With r²SCAN, we obtain for CuHf$_{2}$Zn (Amm2) a Zn NQCC (absolute value) of 21.9 MHz and a max. NQR freq. (Zn) of 6.57 MHz.

Calculations on BiCuO$_{3}$ (P2$_{1}$/c) (at 300 K) with r²SCAN yield a size of cubic forces relative to harmonic forces in per cent for classical thermal motion of 15, a percent of heat-carrying phonon scattering due to four-phonon processes of 8 and a percentage of lattice thermal conductivity from wave-like tunnelling of 7.

Calculations on GaMo$_{2}$ (I4/mmm) with r²SCAN yield an interband contribution to ε$_{2}$ at 3 eV of 26 and an interband contribution to ε$_{2}$ at 5 eV of 15.

Calculations on alpha-bismuth triborate (C2) with revPBE (remark: it relaxed far from the starting structure; of the electrons alone, at long wavelengths) yield an index of refraction of 1.80 and a Δn of 0.184. Measurements on BiB3O6 (C2) find a refractive index of 1.9518 (at 589 nm, greatest principal value).

With SevenNet-0 (machine-learned potential), we obtain for FeRuSi$_{8}$ (Cmmm) a lowest zone-center optical phonon frequency (negative if imaginary) of 53.84 cm^-1.

With r²SCAN+rVV10 with HSE06 band edges, we obtain for a vacant Sb site (VSb) in CuS$_{3}$Sb (R$\bar{3}$) (in the growth that favours it most) (remark: further charges may be stable) a defect formation energy at mid-gap of 2.48 eV.

Calculations on 6H-gallium phosphide (P6$_{3}$mc) with r²SCANh yield a calculated band-gap energy of 2.3 eV. Experimentally, GaP (zinc blende, F-43m) has a band gap of 2.26 eV (indirect).

Calculations on ScTiFeCo (F-43m) with r²SCAN yield a spectral reflectance R(λ) at 450 nm of 55 %, a spectral reflectance R(λ) at 550 nm of 52 %, a spectral reflectance R(λ) at 633 nm of 51 % and a spectral reflectance R(λ) at 650 nm of 52 %.

With HSE06, we obtain for a C dopant on an O site (CO) in a-Al$_{0.4286}$O$_{0.4286}$N$_{0.1429}$ (mean over sites) (remark: this method missed its lab check in oxides; a learned potential made the glass; only 1 of 6 sites gave a value) a vertical defect level above E$_{v}$, charge state 0 to -1 of 5.04 eV and a 0 → -1 charge transition level below the conduction band bottom, atoms fixed in the relaxed structure of charge state 0 of -0.38 eV.

Calculations on Ca$_{2}$O$_{8}$W$_{3}$ (Cm) with HSE06+SOC yield a Seebeck coefficient S of the undoped material at 900 K of -72 μV/K.

Calculations on PtZn in contact with SiGe(110) with r²SCAN with HSE06 band edges (remark: this method failed its lab check) yield a Schottky barrier to the conduction band of 0.72 eV and a Schottky barrier to the valence band of 0.32 eV.

Calculations on YAu2Al (R-3m) with r²SCAN yield a bare Drude plasma energy of 6.39 eV, a smallest eigenvalue of the unscreened plasma frequency tensor of 5.19 eV, a lowest bulk plasmon energy of 2.50 eV, a width of the transparent region above the plasmon frequency of 0.00 eV, a plasmonic figure of merit −ε′/ε″ at 633 nm of 1.1 and a solar absorptance of an opaque sample of 32 %.

Calculations on the (010) surface plane of Bi$_{2}$Hf$_{2}$PdRu (I$\bar{4}$2d) (9.0 Å film) with HSE06 yield a surface ionization potential of 4.0 eV.

With r²SCAN, we obtain for AgO$_{8}$PtS$_{2}$ (C2/m) a net magnetization of 0.0 μB per atom.

Calculations on AlO$_{6}$TaTi (P4$_{2}$nm) with r²SCAN yield an enthalpy of formation of -3.2 eV/atom.

With r²SCAN, we obtain for AuGe$_{4}$Pd$_{3}$Y$_{2}$ (P$\bar{4}$m2) a free-carrier plasma frequency of 5.18 eV, a root-mean-square Fermi velocity of 7.17 ×10⁵ m/s, a product of resistivity and mean free path of 13.7 ×10⁻¹⁶ Ω m², a minimum plasma frequency of 4.73 eV, a maximum plasma frequency of 5.38 eV and a resistivity × MFP along the best axis of 12.6 ×10⁻¹⁶ Ω m².

With HSE06, we obtain for N$_{2}$ThZn (R$\bar{3}$m) a calculated smallest direct gap of 3.14 eV, a calculated E$_{g}$^SOC of 2.85 eV and a calculated minimum vertical band gap in the presence of SOC of 2.89 eV.

Calculations on Ba$_{2}$H$_{3}$LaO$_{6}$Ti$_{3}$ (P6$_{3}$/mmc) (double counting: following, kelvin: 600) with r²SCAN+DMFT at 600 K yield a minimum of the magnetic-ion character at the VBM and at the CBM (DMFT, 0 if gapless or if the gap is set by a wide band) of 0.00 %.

Calculations on Sc2Rh4GaGe (P4/mmm) with r²SCAN yield a calculated band-gap energy of 0.0 eV.

Calculations on the (001) surface of CaNi4Si2 (P42/mnm) (3.6 Å film) with PBEsol yield a surface energy σ of 1.9 J/m^2.

Calculations on Cu$_{2}$InSi (P2$_{1}$/m) with r²SCAN yield a spectral reflectance R(λ) at 450 nm of 68 %, a spectral reflectance R(λ) at 550 nm of 65 %, a spectral reflectance R(λ) at 633 nm of 67 % and a spectral reflectance R(λ) at 650 nm of 68 %.

Calculations on 3R-molybdenum disulfide (R3m) (-1.6% biaxial strain in the (0001) plane) with PBEsol+DMFT yield a highest long-lived on-site d-electron moment in the paramagnetic (PM) phase of 0.000 Bohr magnetons and an instantaneous d-shell moment (maximum over sites) of 1.723 Bohr magnetons.

Calculations on ordered Sc$_{0.8}$In$_{0.2}$N (Immm) with PBEsol yield a cell length a of 3.193 Å, a length of lattice vector b of 4.505 Å, a lattice parameter c of 15.89 Å, a calculated density of 5.296 g/cm³ and a ⟨d$_{NN}$⟩ of 2.219 Å.

With HSE06, we obtain for KN$_{3}$NpO$_{11}$ (C2/c) a calculated band-gap energy of 3.6 eV.

Calculations on Mg5CuAu6 (Immm) with r²SCAN yield an interband contribution to ε$_{2}$ at 3 eV of 4.2 and an interband contribution to ε$_{2}$ at 5 eV of 2.7.

With r²SCAN, we obtain for BaIn$_{2}$Pt$_{2}$ (P4/nmm) a calculated E$_{g}$^SOC of 0.00 eV.

With r²SCAN, we obtain for La$_{4}$Mg$_{3}$Ni$_{2}$ (P2/m) a shear modulus of 13.7 GPa, an elastic modulus (E) of 36.6 GPa, a Poisson's coefficient ν of 0.33, a calculated density of 5.08 g/cm³, an inverse volume compressibility of 36.1 GPa and an elastic anisotropy (universal index) of 2.0.

With r²SCAN, we obtain for h-RuScSi an orientationally averaged coefficient of linear thermal expansion α$_{L}$ at 300 K from fully quasiharmonic r²SCAN calculations of 8.5 10⁻⁶/K and a fraction of the positive contribution to thermal expansion canceled by modes with negative Grüneisen parameters at 300 K (r2SCAN) of 0.00 %.

With r²SCAN, we obtain for Fe$_{2}$NiRh (I4/mmm) a wavelength of the dip in R(λ) of 610 nm and a reflectivity at the bottom of the spectral dip of 57 %.

Calculations on Br$_{3}$FrMg (P6$_{3}$/mmc) with r²SCAN+rVV10 yield an electric field gradient (EFG) V$_{zz}$ at bromine nuclei of -10.6 ×10²¹ V/m², a bromine electric field gradient (EFG) asymmetry parameter of 0.42, a Br NQCC (absolute value) of 79.2 MHz and a max. NQR freq. (Br) of 40.8 MHz.

With AFQMC on cohesion (with the RPA's size correction), we obtain for O-form phosphorus pentoxide a cohesive energy from auxiliary-field quantum Monte Carlo of 5.07 eV/atom and a correlation fraction of the cohesive energy (E$_{coh}$^corr/E$_{coh}$) of 42 %. Measurements on P4O10 (phase not stated) find a cohesive energy of 6734.3 kJ/mol (enthalpy of atomisation at 298.15 K).

Calculations on SrPb3Br8 (R-3m) with r²SCAN shifted to the HSE06 gap+SOC yield a n$_{o}$(589 nm) of 2.27 and a refractive index at 589 nm for light polarized along c of 2.15.